DFT results

1. HfIrCu in Cmcm, -0.75% biaxial strain in the (010) plane: DFT-PBEsol frequency of the lowest Γ-point optical mode (negative values denote imaginary frequencies) 85.45 cm⁻¹